Cs2K8U5O20 (space group Pmmn) | r2SCAN+rVV10 | net magnetic moment: 0.00 μB per atom
Ca3TlO (space group Pm-3m) | DFT-r2SCAN | net magnetic moment: 0.10 μB per atom
Li2CdGeS4 (space group Pmn21) | HSEsol | net magnetic moment: 0.00 μB per atom
NbI2Br3 (space group P63/mmc) | optB86b-vdW | net magnetic moment: 0.00 μB per atom
NaCa2Fe2O5 (space group C2) | r2SCAN+U | net magnetic moment: 0.00 μB per atom
FeTeI (space group I212121) | r2SCAN+rVV10 | net magnetic moment: 0.00 μB per atom
Rb2MgSnO4 (space group P2/m) | DFT-r2SCAN | net magnetic moment: 0.00 μB per atom
PdPb (space group Pm-3m) | DFT-r2SCAN | net magnetic moment: 0.00 μB per atom
beta-K2SO4-type Cs2ZnCl4 | r2SCAN+rVV10 | net magnetic moment: 0.00 μB per atom
KLaTe2 (space group R-3m) | DFT-PBE | net magnetic moment: 0.00 μB per atom
SrZn4O5 (space group Amm2) | DFT-HSE06 | net magnetic moment: 0.00 μB per atom
BaBeF4 (space group Pnma) | DFT-r2SCAN | net magnetic moment: 0.00 μB per atom
Rb2Pb2S3 (space group I213) | DFT-PBE | net magnetic moment: 0.00 μB per atom
YFe2Co2 (space group I4/mmm) | DFT-r2SCAN | net magnetic moment: 1.55 μB per atom
FeCo, (110) thin film, ~8 Å thick, outermost Co replaced by Mo | DFT-PBEsol | net magnetic moment: 1.36 μB per atom
MoMnP (space group P21/m) | DFT-r2SCAN | net magnetic moment: 0.00 μB per atom
RbTi2F9 (space group C2/c) | DFT-r2SCAN | net magnetic moment: 0.00 μB per atom
CuZn2AlSe4 (space group I-42m) | DFT-r2SCAN | net magnetic moment: 0.00 μB per atom
BiPtNbO5 (space group Pm) | r2SCAN+rVV10 | net magnetic moment: 0.00 μB per atom
CsNaO (space group P21/c) | DFT-r2SCAN | net magnetic moment: 0.00 μB per atom
CoO(OH) (space group Pmn21) | PBE0 | net magnetic moment: 0.00 μB per atom
Sn2Nb3S6 (space group P-62m) | DFT-r2SCAN | net magnetic moment: 0.00 μB per atom
SrZnGe (space group P63/mmc) | DFT-r2SCAN | net magnetic moment: 0.00 μB per atom
VMoO5 (space group P4/n) | r2SCAN+rVV10 | net magnetic moment: 0.00 μB per atom